{"compound": "HgZn5S3Se3", "space_group": "P3m1", "method": "DFT (PBEsol)", "elastic Debye temperature [K]": 267.0}
{"compound": "Al2Cu2InSc2Sn", "space_group": "Cmmm, no. 65", "method": "DFT (PBEsol)", "elastic Debye temperature [K]": 396.8}
{"compound": "Sn3Te4", "space_group": "C2/m, no. 12", "method": "DFT (PBEsol)", "elastic Debye temperature [K]": 100.6}
{"compound": "Cu12GaInSn2", "space_group": "P-6m2, no. 187", "method": "MACE-MPA-0 (machine-learned potential)", "elastic Debye temperature [K]": 290.4}
{"compound": "RhTa5", "space_group": "C2/m, no. 12", "method": "DFT (PBEsol)", "elastic Debye temperature [K]": 299.7}
{"compound": "Y2PtZn", "space_group": "P4/mmm", "method": "WC", "elastic Debye temperature [K]": 259.9}
{"compound": "Cd4Te5Zn", "space_group": "I-4m2, no. 119", "method": "DFT (PBEsol)", "elastic Debye temperature [K]": 170.2}
{"compound": "Al5CoTi2", "space_group": "C2/m, no. 12", "method": "HISS", "elastic Debye temperature [K]": 595.4}
{"compound": "PtSi2", "space_group": "Pnnm, no. 58", "method": "HSE06 hybrid DFT", "elastic Debye temperature [K]": 414.7}
{"compound": "Hf2Se3Te3Ti2", "space_group": "Pm, no. 6", "system": "(1,1) superlattice", "method": "SevenNet-l3i5 (machine-learned potential)", "elastic Debye temperature [K]": 190.7}
{"compound": "Na2PRb", "space_group": "Pmmn, no. 59", "method": "AM05", "elastic Debye temperature [K]": 215.3}
{"compound": "Ag2AlGa4InLa2", "space_group": "Pmm2, no. 25", "method": "HSE06 hybrid DFT", "elastic Debye temperature [K]": 277.9}
{"compound": "Ca2PdPt", "space_group": "P4/mmm, no. 123", "method": "DFT (PBEsol)", "elastic Debye temperature [K]": 227.9}
{"compound": "Hg2S3Zn", "space_group": "Cc, no. 9", "method": "DFT (PBEsol)", "elastic Debye temperature [K]": 207.0}
{"compound": "Al4AsNP2", "space_group": "Pm, no. 6", "method": "GFN1-xTB (tight binding)", "elastic Debye temperature [K]": 432.7}
{"compound": "RbMg4Bi3", "space_group": "P4/mmm", "method": "DFT (PBEsol)", "elastic Debye temperature [K]": 148.2}